First-principles data

When tetragonal Cu₂InGaTe₄ (I-4) is calculated with r2SCAN, the unit-cell volume is 461.0 Å³, the number of atoms in the cell is 16 and the volume per atom is 28.81 Å³.
We ran LDA on tetragonal Hf₂CuGe (P4/mmm) and found that its unit-cell volume is 65.56 Å³ and its number of atoms in the cell is 4.
When orthorhombic GeHfO₃ (Amm2) is calculated with PBEsol, the unit cell volume (Z = 2) is 138.0 Å³.
When tetragonal Zr₂VZn (P4/mmm) is calculated with r2SCAN, the unit cell volume is 73.30 Å³ and the number of formula units Z is 1.
We ran r2SCAN on tetragonal Ta₃Nb₂S₂ (I4/mmm) and found that its volume of the conventional unit cell (Z = 2) is 243.3 Å³ and its volume per atom is 17.38 Å³.
When monoclinic Ca₃MgMo₄O₁₆ (C2) is calculated with PBEsol, the unit cell volume (Z = 2) is 586.0 Å³.
When monoclinic MgZrSnO₄ (Pc) is calculated with r2SCAN+rVV10, the unit cell volume is 760.5 Å³ and the number of atoms in the cell is 56.
When tetragonal Sc₂HfCdC (P4/mmm) is calculated with OFR2, the volume of the unit cell (5 atoms) is 90.98 Å³.